r2SCAN+rVV10 run on EuRe2O8 (P-3m1, no. 164) finished: exfoliation energy = 26.5 meV/Å^2, exfoliation energy = 87 meV atom⁻¹, monolayer E_vac − E_VBM = 4.86 eV
r2SCAN+rVV10 run on YPTeS3 (P-1) finished: exfoliation energy = 13.3 meV/Å^2, exfoliation energy = 48 meV atom⁻¹, monolayer E_vac − E_VBM = 6.01 eV
r2SCAN+D4 run on CuHf2Ge2Se6 (Pmn21) finished: exfoliation energy = 27.5 meV/Å^2, exfoliation energy excluding the vdW contribution = 11.9 meV/Å^2
r2SCAN+rVV10 run on BC9N2 (Pm, no. 6) finished: exfoliation energy = 29.0 meV/Å^2, exfoliation energy excluding the vdW contribution = 12.5 meV/Å^2
optB86b-vdW run on α-AuSe finished: exfoliation energy = 26.3 meV/Å^2
r2SCAN+U+rVV10 run on Tl2BaO2 (R-3m) finished: exfoliation energy = 24.4 meV/Å^2, exfoliation energy excluding the vdW contribution = 8.94 meV/Å^2
r2SCAN+rVV10 run on BiScSe3 (R3m, no. 160) finished: exfoliation energy = 21.3 meV/Å^2, exfoliation energy = 59 meV atom⁻¹, vacuum level difference between the two sides of the monolayer = 1.16 eV, overall nucleus-to-nucleus thickness of the 2D sheet = 6.61 Å
r2SCAN+rVV10 run on orthorhombic SiAs2 (Pbam) finished: exfoliation energy = 19.6 meV/Å^2
r2SCAN+rVV10 run on AgCuF5 (Cmcm, no. 63) finished: exfoliation energy = 15.4 meV/Å^2, exfoliation energy = 44 meV atom⁻¹, exfoliation energy from a more stable stacking = 20.8 meV/Å^2, work function of the layer = 7.81 eV
r2SCAN+rVV10 run on TiSeS (R3m, no. 160) finished: exfoliation energy = 18.5 meV/Å^2, exfoliation energy = 65 meV atom⁻¹, exfoliation energy from a more stable stacking = 21.2 meV/Å^2, N(E_F) of the monolayer = 0.13 per eV per atom, monolayer band overlap = 0.06 eV
r2SCAN+rVV10 run on TlAgICl (P3m1) finished: exfoliation energy = 40.0 meV/Å^2, exfoliation energy = 187 meV atom⁻¹, exfoliation energy without layer relaxation = 50.2 meV/Å^2, vacuum level difference between the two sides of the monolayer = 2.85 eV, overall nucleus-to-nucleus thickness of the 2D sheet = 4.08 Å
r2SCAN+rVV10 run on C8H7CdFO6 (P-1) finished: exfoliation energy = 20.3 meV/Å^2, exfoliation energy = 19 meV atom⁻¹, monolayer E_vac − E_VBM = 5.89 eV, electron affinity E_EA of the free-standing monolayer = 1.91 eV
r2SCAN+rVV10 run on NiZr2Se6 (C2/m, no. 12) finished: exfoliation energy = 19.1 meV/Å^2, exfoliation energy = 68 meV atom⁻¹, N(E_F) of the monolayer = 0.41 per eV per atom, work function of the layer = 5.74 eV, overall nucleus-to-nucleus thickness of the 2D sheet = 3.88 Å
r2SCAN+rVV10 run on Ta2PdSe2S4 (C2/m, no. 12) finished: exfoliation energy = 22.2 meV/Å^2, exfoliation energy = 76 meV atom⁻¹, N(E_F) of the monolayer = 0.16 per eV per atom, monolayer band overlap = 0.31 eV, work function of the layer = 5.57 eV
r2SCAN+rVV10 run on GdHBr2 (P63/mmc) finished: exfoliation energy = 13.8 meV/Å^2, exfoliation energy = 45 meV atom⁻¹, monolayer E_vac − E_VBM = 7.18 eV, electron affinity E_EA of the free-standing monolayer = 3.61 eV
r2SCAN+D4 run on Ta3Te2 (I4/mmm, no. 139) finished: exfoliation energy = 23.2 meV/Å^2, exfoliation energy excluding the vdW contribution = 8.62 meV/Å^2
r2SCAN+rVV10 run on ordered HfSe0.5S1.5 (P-3m1, no. 164) finished: exfoliation energy = 17.9 meV/Å^2, exfoliation energy = 69 meV atom⁻¹, monolayer E_vac − E_VBM = 6.42 eV, electron affinity E_EA of the free-standing monolayer = 5.18 eV
r2SCAN+rVV10 run on SiTe2 (P21/c) finished: exfoliation energy = 15.1 meV/Å^2, exfoliation energy = 77 meV atom⁻¹, monolayer E_vac − E_VBM = 5.32 eV
r2SCAN+rVV10 run on Ta4MoS10 (Cm) finished: exfoliation energy = 22.9 meV/Å^2, exfoliation energy excluding the vdW contribution = 4.6 meV/Å^2
r2SCAN+rVV10 run on KCr2Te4 (R-3m, no. 166) finished: exfoliation energy = 30.9 meV/Å^2, exfoliation energy excluding the vdW contribution = 14.7 meV/Å^2
r2SCAN+rVV10 run on Sr2N (P-3m1) finished: exfoliation energy = 62.0 meV/Å^2, exfoliation energy = 260 meV atom⁻¹, exfoliation energy from a more stable stacking = 62.5 meV/Å^2, N(E_F) of the monolayer = 0.53 per eV per atom, work function of the layer = 3.57 eV
r2SCAN+U+rVV10 run on FeI2 (C2/m, no. 12) finished: exfoliation energy = 13.6 meV/Å^2, exfoliation energy = 65 meV atom⁻¹, monolayer E_vac − E_VBM = 6.31 eV
r2SCAN+rVV10 run on SnTeSe (C2/m) finished: exfoliation energy = 17.7 meV/Å^2, exfoliation energy = 81 meV atom⁻¹, monolayer E_vac − E_VBM = 5.47 eV
vdW-DF-cx run on SnP2S6 (R3) finished: exfoliation energy = 18.8 meV/Å^2
r2SCAN+D4 run on ZnTe (P4/nmm, no. 129) finished: exfoliation energy = 13.9 meV/Å^2, exfoliation energy excluding the vdW contribution = 3.86 meV/Å^2
r2SCAN+rVV10 run on Sn4AsSe7 (Cm, no. 8) finished: exfoliation energy = 26.2 meV/Å^2, exfoliation energy = 57 meV atom⁻¹, N(E_F) of the monolayer = 0.23 per eV per atom, vacuum level difference between the two sides of the monolayer = 0.07 eV, overall nucleus-to-nucleus thickness of the 2D sheet = 10.51 Å
r2SCAN+rVV10 run on Ba3N2 (P-3m1, no. 164) finished: exfoliation energy = 21.7 meV/Å^2, exfoliation energy = 59 meV atom⁻¹, N(E_F) of the monolayer = 0.58 per eV per atom, work function of the layer = 2.21 eV, net magnetic moment of the monolayer = 0.06 μB per formula unit
r2SCAN+rVV10 run on EuAl2Cl8 (P2/c, no. 13) finished: exfoliation energy = 8.8 meV/Å^2, exfoliation energy = 36 meV atom⁻¹, exfoliation energy from a more stable stacking = 9.1 meV/Å^2, monolayer E_vac − E_VBM = 4.40 eV
r2SCAN+U+rVV10 run on SrVI4 (C2/m, no. 12) finished: exfoliation energy = 11.4 meV/Å^2, exfoliation energy = 65 meV atom⁻¹, monolayer E_vac − E_VBM = 6.11 eV
r2SCAN+rVV10 run on UHBrCl (R3m, no. 160) finished: exfoliation energy = 13.5 meV/Å^2, exfoliation energy = 46 meV atom⁻¹, vacuum level difference between the two sides of the monolayer = 0.19 eV
r2SCAN+rVV10 run on K2Sc9Te10 (P-3m1, no. 164) finished: exfoliation energy = 33.5 meV/Å^2, exfoliation energy excluding the vdW contribution = 28.1 meV/Å^2